r2SCAN+rVV10 run on platinum rhodium selenide (Pt₃Rh₂Se₁₀) (P3̄m1) finished: ρλ along the worst axis = 226 ×10⁻¹⁶ Ω m²
r2SCAN meta-GGA run on La-Mg-Sn compound LaMgSn₆ (P4/mmm) finished: ρλ along the worst axis = 17.9 ×10⁻¹⁶ Ω m²
r2SCAN meta-GGA run on Zr6CuAl (I4/mmm) finished: ρλ along the worst axis = 26.9 ×10⁻¹⁶ Ω m²
r2SCAN meta-GGA run on hafnium titanium zinc carbide (HfTiZnC) (R3m) finished: ρλ along the worst axis = 23.6 ×10⁻¹⁶ Ω m²
r2SCAN meta-GGA run on Hf-V-Ga compound Hf₃V₂Ga₆ (Pmmn) finished: ρλ along the worst axis = 52.7 ×10⁻¹⁶ Ω m²
r2SCAN meta-GGA run on uranium molybdenum boride (U₅Mo₁₀B₂₄) (Pmmn) finished: ρλ along the worst axis = 110 ×10⁻¹⁶ Ω m²
r2SCAN meta-GGA run on Fe-Co compound FeCo₂ (P3̄m1) finished: ρλ along the worst axis = 7.18 ×10⁻¹⁶ Ω m², degree of transport spin polarisation = 61 %
r2SCAN meta-GGA run on Ba-Ag-In compound Ba₂Ag₃In₅ (Ibam) finished: ρλ along the worst axis = 28.9 ×10⁻¹⁶ Ω m²
r2SCAN+rVV10 run on Y6BiSb2Se3 (C2/m) finished: ρλ along the worst axis = 23.0 ×10⁻¹⁶ Ω m²
r2SCAN meta-GGA run on LaNiCuP2 (I-4m2) finished: ρλ along the worst axis = 15.8 ×10⁻¹⁶ Ω m²
r2SCAN meta-GGA run on VNiRuGe (I-4m2) finished: ρλ along the worst axis = 41.2 ×10⁻¹⁶ Ω m², degree of transport spin polarisation = 41 %
r2SCAN meta-GGA run on Pd-Bi compound Pd₃Bi₄ (C2/m) finished: ρλ along the worst axis = 20.4 ×10⁻¹⁶ Ω m²
r2SCAN meta-GGA run on CaCu2In3 (P6/mmm) finished: ρλ along the worst axis = 15.7 ×10⁻¹⁶ Ω m²
r2SCAN meta-GGA run on vanadium cobalt platinum hydride (V₂CoPtH) (P4/mmm) finished: ρλ along the worst axis = 14.4 ×10⁻¹⁶ Ω m², degree of transport spin polarisation = -3 %
r2SCAN meta-GGA run on zirconium nickel phosphide (Zr₂NiP) (P2₁/m) finished: ρλ along the worst axis = 38.4 ×10⁻¹⁶ Ω m²
r2SCAN meta-GGA run on zirconium nickel iridium silicide (Zr₂NiIr₃Si₄) (P4̄m2) finished: ρλ along the worst axis = 22.3 ×10⁻¹⁶ Ω m²